DFT results

With DFT-r2SCAN, we obtain for the orthorhombic LaCo4Al(010) surface (Cmmm) a work function of 2.94 eV.

Calculations on N on O's site in Ta2O5 (Cm) (site 2a at 0.32 0 0.16) with r²SCAN with HSE06 band edges (remark: further charges may be stable) yield a free-to-bound emission linewidth at room temperature (electron capture in charge state 0) of 0.67 eV.

Calculations on HfSe3 (001) deposited on ThOSe (001) with r²SCAN+rVV10 yield a W_sep of 0.27 J/m², a shortest interfacial contact distance of 3.48 angstrom and an interface dipole Δ of -0.20 eV.

Calculations on MgCrSe2 (P4/mmm) with DFT-r2SCAN yield a Mg root mean square displacement (1D RMSD) at 0 K of 0.060 angstrom, a Cr root mean square displacement (1D RMSD) at 0 K of 0.049 angstrom and a Se root mean square displacement (1D RMSD) at 0 K of 0.043 angstrom.

Calculations on monoclinic LuCrO4Cl (C2/m) with DFT-r2SCAN yield an effective mass of electrons at an angle of 12° to [10−1] of 2.0 m_0, an effective mass of electrons at an angle of 11° to [101] of 3.2 m_0 and an electron effective mass along the b axis of 4.0 m_0.

With r²SCAN+rVV10 with HSE06 band edges, we obtain for the WSe2 (0001)/BaSnO3 (100) interface a valence band offset E_v(WSe2) − E_v(BaSnO3) of 1.22 eV and a conduction band offset E_c(WSe2) − E_c(BaSnO3) of 0.0511 eV.

With r²SCAN+rVV10, we obtain for the interface between Li (110) and WSi2 (001) an interfacial separation of 1.71 angstrom.

Calculations on tetragonal Y2Pt3ZnSn4 (P-4m2) with DFT-r2SCAN yield a reflectance (λ = 450 nm) of 47 %, a reflectance (λ = 550 nm) of 49 %, a reflectance (λ = 633 nm) of 48 % and a reflectance (λ = 650 nm) of 47 %.

Calculations on tetragonal La2IrIn8 (P4/mmm) with DFT-r2SCAN yield an Ir–In nearest-neighbor distance of 2.78 angstrom, an In–In nearest-neighbor distance of 2.93 angstrom and a La–In nearest-neighbor distance of 3.31 angstrom.

With r²SCAN + spin-orbit coupling, we obtain for rhombohedral CaMg2Co9 (R-3m) a m_L(Ca) with spins along the a direction of -0.002 Bohr magnetons.

With r²SCAN+rVV10 with HSE06 band edges, we obtain for a F atom occupying a Te lattice site in cubic CaTe2 (Pa-3) a ZPL energy for electron capture by the +1 charge state of 1.64 eV, a lattice reorganization energy λ (e⁻ capture, initial q = +1) of 1.23 eV, an avg. phonon energy (e⁻ capture at q = +1) of 9 meV, a S (Huang–Rhys, lower bound) for e⁻ capture at q = +1 of 131.6 and a classical barrier for electron capture by multiphonon emission at a center of charge +1 of 0.03 eV.

Calculations on monoclinic SrV2O4 (P21/c) (element: Sr) with a learned potential, harmonic, on a structure that the potential relaxed and DFT didn't yield a lowest zone-center optical phonon frequency (MLIP, imaginary shown as negative) of 98 cm⁻¹, a ML-potential frequency of the top Gamma-point phonon excluding the LO shift of 652 cm⁻¹, a minimum phonon frequency over cell-doubling q-points with a machine-learned interatomic potential (negative values denote imaginary frequencies) of 64 cm⁻¹, a wavenumber of the largest imaginary mode from a machine-learned force field (written as negative, 0 if absent) of 0 cm⁻¹, a MLIP maximum phonon frequency of 652 cm⁻¹ and a mean phonon frequency ⟨ω⟩ (MLIP) of 357 cm⁻¹.